Calculations on CeV$_{2}$O$_{5}$ in Pbam with r2SCAN yield a ρ of 5.64 g/cm³, an energy above the convex hull of competing phases of -10 meV atom⁻¹ and an E$_{coh}$ of 6.51 eV per atom.